Simulation summary

ordered HgS₀.₄Se₀.₄Te₀.₂ [R3m] / r²SCAN / mass per unit volume 7.679 g cm⁻³ / nearest-neighbor distance averaged over all atoms 2.627 angstrom / lattice parameter a 4.351 angstrom / lattice constant c 53.52 angstrom / average nearest-neighbor distance at the 4-coordinate Hg site 2.672 angstrom
LiTi2N3 [C2/c] / r²SCAN / ΔEf -1.61 eV/atom